formula & space group & system & functional & remark & result \\
\hline
CaZr$_2$TeO$_8$ & Cmmm & temperature: 300 K & DFT (r2SCAN) & - & frequency below which heat is carried (50%) 82 cm-1; frequency below which heat is carried (90%) 221 cm-1 \\
Cs2HgSe2 & Pbam & - & DFT (r2SCAN) & - & formation energy -1.0 eV/atom \\
Cu$_3$Ga$_3$Al$_2$P$_2$Se$_6$ & I-43m & - & hybrid DFT (HSE06) & - & calculated least direct gap 2.04 eV \\
BaV6O11 & P63/mmc & - & AM05 & - & bulk modulus 185 GPa \\
glassy silicon hafnium aluminum oxide (Hf/(Si+Hf+Al) = 0.37, Al/(Si+Hf+Al) = 0.24) & - & - & r²SCAN+rVV10 & a learned potential made the glass & Cahill-Pohl minimum thermal conductivity at 300 K 0.94 W/(m K); Cahill-Pohl minimum thermal conductivity at high temperature 1.0 W/(m K); longitudinal speed of sound 4.93 km/s; transverse speed of sound 2.74 km/s \\
LuCu & Pm-3m & - & r²SCAN+rVV10, from the optical spectrum & - & plasma energy of the free electrons 5.75 eV \\
In$_3$GaAlSb$_5$ (indium gallium aluminum antimonide) & R3m & - & DFT-LDA & doubtful: it includes the strain energy of another functional's geometry & formation energy -0.1 eV/atom \\
rhodium diantimonide (RhSb$_2$) & P2$_1$/c & - & r²SCAN with spin–orbit coupling & The undoped crystal's own electrons and holes change the coefficient by 10 μV/K or more up to 10¹⁹ per cm³ at 300 K, up to 10²⁰ at 600 K and up to 10²⁰ at 900 K, and the second set's often at heavier doping and lower temperature too. Those values, of which some even have their sign reversed, hang on the gap, and on giving electrons and holes the same relaxation time. HSE06 gives these bands a gap of 0.14 eV & undoped Seebeck coefficient (best conducting, 300 K) -2 μV/K; undoped Seebeck coefficient (best conducting, 600 K) -10 μV/K; undoped Seebeck coefficient (best conducting, 900 K) -37 μV/K; undoped Seebeck coefficient (second, 300 K) 62 μV/K; undoped Seebeck coefficient (second, 600 K) -59 μV/K; undoped Seebeck coefficient (second, 900 K) -19 μV/K \\
La$_2$Rh$_4$CoBi$_3$ intermetallic & P-4m2 & - & DFT (PBEsol) & - & density of states within about 0.2 eV of the Fermi level 0.816 states/eV per atom; shear modulus (Hill average) 28.06 GPa; Young's modulus (Hill average) 78.06 GPa; elastic constant C11 153.8 GPa; elastic constant C12 82.13 GPa; elastic constant C13 112.8 GPa \\
Lu$_5$Ge$_3$O & P6$_3$/mcm & - & DFT (r2SCAN) & - & absorption of a small sphere in water (400 to 700 nm) 13 μm²/μm³; absorption of a small sphere in water (700 to 1350 nm) 5.8 μm²/μm³ \\
YPd$_2$F$_8$ (yttrium palladium fluoride) & C2/m & - & DFT (r2SCAN) & - & mean field temperature 187 K \\
Na$_5$Pr$_4$Si$_4$O$_{16}$F & I-4 & antisite F on the O sublattice, 8g site at (0.2, 0.77, 0.05) & hybrid DFT (HSE06) & 4f levels left out & transition level above valence band (+1/-1) 5.06 eV; transition level below conduction band (+1/-1) 1.18 eV \\
AcZrNbO$_6$ (actinium zirconium niobium oxide) & P2$_1$/c & - & PBE0 & - & electronic permittivity 4.36; lowest optical vibration at Γ 57 cm⁻¹; highest vibration at Γ, with the longitudinal shift 841 cm⁻¹ \\
MgCu2SiTe3S & Cm, monoclinic & - & r²SCAN+rVV10 & - & electron density of states mass 0.45 m_e; effective density of conduction states at 300 K 7.6e+18 per cm³; distance to the next conduction band 0.38 eV; hole mass 0.58 m_e; hole density of states mass 0.93 m_e; effective density of valence states at 300 K 2.2e+19 per cm³ \\
MoCoRu$_2$ intermetallic & P4/mmm & - & r²SCAN with spin–orbit coupling & - & magnetic anisotropy constant 0.35 MJ/m³; magnetic anisotropy energy 0.12 meV per magnetic atom \\
LiBiGe$_3$Te$_5$ & R3m & - & DFT (r2SCAN) & - & volume 29 Å³/atom \\